| crystal | space group | system | theory | remark | result |
|---|---|---|---|---|---|
| V2WSi2 | P4/mbm | - | HSE06 | doubtful: it includes the strain energy of another functional's geometry | formation energy -0.46 eV/atom |
| VPt2Sb3 | P63/mmc | - | r2SCAN+rVV10 | - | magnetic moment 0.00 μB/atom |
| weberite-type La3TaO7 | Cmcm | hole carriers | r2SCAN+SOC | - | highest power factor over relaxation time (300 K) 9.7 ×10¹⁰ W/(m K² s); highest power factor over relaxation time (600 K) 16 ×10¹⁰ W/(m K² s); highest power factor over relaxation time (900 K) 17 ×10¹⁰ W/(m K² s) |
| PrIr2Ge2 (praseodymium iridium germanide) | P4/nmm | - | r2SCAN | - | rms displacement along one axis at 298 K (Pr) 0.080 Å; rms displacement along one axis at 298 K (Ir) 0.072 Å; rms displacement along one axis at 298 K (Ge) 0.075 Å |